We ran DFT (PBEsol) on Gd2S3-type Sc2O3 and found that its ΔEf is -3.51 eV/atom. Experiment gives Sc2O3 (Ia-3) a formation enthalpy of -1906.7 kJ/mol, or -3.9523 eV/atom (298 K).